According to r²SCAN, Cu2LiP2Yb (P-3m1) has a calculated fundamental gap including spin–orbit effects of 0.00 eV.